First-principles data

## Hf5Fe4Ge in P4/mmm
PET-OMat-S (machine-learned potential) results
unit-cell volume (10 atoms): 161.4 Å³

## Ca4MgTe5 in Immm
LDA results
volume of the unit cell (20 atoms): 589.1 Å³

## MgCdS2 in I-42d
HSE06+D3 results
conventional cell volume: 369.3 Å³
number of atoms in the cell: 16

## GeSiO4 in C2221
SevenNet-l3i5+D3(BJ) (machine-learned potential) results
conventional cell volume: 339.2 Å³
number of formula units Z: 4

## MgZn5Se2Te4 in P3m1
HSE06 results
volume of the conventional unit cell: 332.5 Å³
number of atoms in the cell: 12
volume per atom: 27.71 Å³

## Ge3SiO8 in Pmm2
r2SCAN+rVV10 results
unit-cell volume (24 atoms): 215.4 Å³

## GaHf2O4 in P1
r2SCAN results
unit cell volume (Z = 11): 977.9 Å³

## TlMnSeF2 in P4/mmm
r2SCAN results
cell volume: 92.40 Å³
number of formula units Z: 1
volume per atom: 18.48 Å³

## SrIn3Sn in Cmcm
r2SCAN results
conventional cell volume (Z = 4): 605.2 Å³

## HfSiC2 in R3m
PBE results
unit cell volume (hexagonal axes): 159.5 Å³
number of formula units Z: 3
volume per atom: 13.29 Å³

## TiNbS4 in C2/m
rev-vdW-DF2 results
unit cell volume (Z = 2): 227.0 Å³

## SnGeSi2Se8 in P3
MACE-MPA-0 (machine-learned potential) results
conventional cell volume: 472.9 Å³
number of formula units Z: 1
volume per atom: 39.41 Å³